Calculations on LiNiCl4 in P-1, No. 2 with HSE06 yield a magnitude of the largest Ni magnetic moment within atomic spheres of 1.10 μ_B.

With r²SCAN+rVV10, we obtain for La5CoSb2 in Pbam, No. 55 a La 5d orbital occupancy per atom of 2.2, a mean energy of the filled lanthanum 5d states measured from the Fermi level of -1.71 eV, a La 4f orbital occupancy per atom of 0.2, a mean energy of the filled lanthanum 4f states measured from the Fermi level of -1.50 eV, a Co 3d orbital occupancy per atom of 7.9 and a mean energy of the filled cobalt 3d states measured from the Fermi level of -1.81 eV.

Calculations on BaCd in Pm-3m, No. 221 with r2SCAN yield a g(EF) of 0.71 per eV per atom.

Calculations on substitutional vanadium on the silicon site neighboring substitutional phosphorus on the silicon site in 4H-SiC with r2SCAN yield an association energy (positive = bound) for (P_Si-V_Si)[2+] from P_Si[1+] + V_Si[1+] of -0.43 eV, an association energy (positive = bound) for (P_Si-V_Si)[1+] from P_Si[1+] + V_Si[0] of 0.09 eV and an association energy (positive = bound) for (P_Si-V_Si)[0] from P_Si[1+] + V_Si[1−] of 0.54 eV.